DFT results

Within r2SCAN with HSE06 band edges, a N vacancy in BaSi$_7$N$_{10}$ in #7 (2a site, fractional coordinates 0.22, 0.16, 0.34, growth limit where the defect forms most readily) (remark: further charges may be stable) is found to have a formation energy (charge -3, Fermi level at VBM) of 16.25 eV.
Within r2SCAN+U+rVV10, KCoBr$_2$F in #11 is found to have an absolute value of eQV_zz/h at the cobalt nucleus of 87.8 MHz, a highest Co NQR frequency of 18.1 MHz, a principal component of the electric field gradient at the fluorine site of 6.97 ×10²¹ V/m² and a η$_Q$(F) of 0.55.
Within r2SCAN+rVV10, Rb$_2$NpPuBr$_8$ in #2 is found to have a m$_h$* at 14° from [011] of 38 m₀.
C9H4Cl6O4 in P21 was studied in r2SCAN+rVV10, where its C11 equals 23.4 GPa, its C12 equals 6.2 GPa, its C13 equals 9.8 GPa, its C22 equals 16.0 GPa, its C23 equals 10.0 GPa and its C33 equals 19.3 GPa.
Within r2SCAN+rVV10, AgZnBSe3 in C2221 is found to have a mass density of 5.81 g/cm3, a ΔE vs. competing phases of 50 meV atom⁻¹ and a cohesive energy of 3.55 eV per atom.
Within r2SCAN shifted to the HSE06 gap + spin-orbit coupling, RbBi$_3$O$_4$Br$_2$ in #38 is found to have a static refractive index n(0) of 2.21, a high-frequency dielectric constant of 4.89, an index of refraction n for 589 nm light of 2.33, a long-wavelength refractive-index anisotropy of 0.187, a Δn at 589 nm of 0.227 and an Abbe number V$_d$ of 13.
Ca$_5$GaGe$_2$ in #140 was studied in r²SCAN, where its C11 equals 79.3 GPa, its C12 equals 24.4 GPa, its C13 equals 20.5 GPa, its C33 equals 55.5 GPa, its C44 equals 21.4 GPa and its C66 equals 40.9 GPa.
Within r2SCAN+rVV10 with HSE06 band edges, a F-for-S substitution in BPS$_4$ in #23 is found to have a (+/0) defect level above the top of the valence band of 1.02 eV, a (+/0) defect level below the bottom of the conduction band of 2.07 eV, a (0/-) defect level above the top of the valence band of 1.66 eV and a (0/-) defect level below the bottom of the conduction band of 1.43 eV.
Rb3MnH6 in Fm-3m was studied in r2SCAN + spin-orbit coupling, where its magnetocrystalline anisotropy energy per unit volume equals 0.43 MJ/m³, its magneto-crystalline anisotropy energy E$_{MCA}$ equals 0.44 meV per magnetic atom and its spin-only saturation magnetization μ₀M_s equals 0.14 T.
Li$_2$CaSe$_2$ in #164 was studied in PET-OMat-S (machine-learned potential), where its lowest zone-centre optic mode frequency (negative when imaginary) equals 101.0 1/cm.
TaNb2Sb in P42/mmc was studied in r²SCAN, where its DOS at E$_F$ with SOC equals 0.31 per eV per atom.
Within r2SCAN+rVV10, P-4m2 Ga2AsP(001) [zincblende (100)] on I-42d ZnGeP2(100), fit 4 is found to have a shortest interatomic distance across the interface of 2.29 Å.